Calculated properties

[r2SCAN meta-GGA] Co3H (space group P63/mmc): magnetic moment = 5.06 μB per formula unit
[r2SCAN+rVV10] zinc-blende HgSe (space group F-43m): magnetic moment = 0.00 μB per formula unit
[GGA-PBE] Pu3B2 (space group Amm2): magnetic moment = 0.00 μB per formula unit
[MS2] KLaRu2O6 (space group P4/mmm) (remark: doubtful; another spin order may be lower): magnetic moment = 2.72 μB per formula unit